Computed values

Crystal & Space group & Method & Result \\
\hline
CaCu$_{2}$Ge$_{2}$ & I4/mmm & r2SCAN+rVV10 & unit cell volume (10 atoms) 170.1 Å³; volume per atom 17.01 Å³ \\
LiCaN & F$\bar{4}$3m & r2SCAN+rVV10 & unit cell volume (12 atoms) 166.2 Å³; volume per atom 13.85 Å³ \\
GaNbCN & P$\bar{6}$m2 & r²SCAN & unit cell volume (Z = 2) 84.67 Å³ \\
B20 nickel monosilicide & P2$_{1}$3 & r²SCAN & unit cell volume (Z = 4) 88.96 Å³ \\
B1 scandium phosphide & - & r²SCAN & unit cell volume 150.5 Å³; number of formula units Z 4 \\
RbKHgSb & P$\bar{6}$m2 & MS-B86bl & unit cell volume (8 atoms) 329.6 Å³ \\
Cu$_{2}$Ga$_{2}$Sn & P$\bar{3}$m1 & LDA & unit cell volume 83.30 Å³; number of formula units Z 1 \\
Al$_{3}$N$_{2}$P & Cmc2$_{1}$ & B3PW91 & unit cell volume 311.7 Å³; number of formula units Z 4; volume per atom 12.99 Å³ \\
Fr2KInH2F4 & I4/mmm & HSE06 & unit cell volume 414.4 Å³; number of atoms in the cell 20 \\
trinickel diselenide & Cmcm & vdW-DF3-opt2 & unit cell volume (20 atoms) 275.6 Å³ \\
Ru$_{4}$HfSi$_{3}$ & Im$\bar{3}$m & r²SCAN & unit cell volume (16 atoms) 214.6 Å³; volume per atom 13.41 Å³ \\
LaFe2Ge2 & I4/mmm & GGA-PBEsol & unit cell volume (Z = 2) 167.7 Å³ \\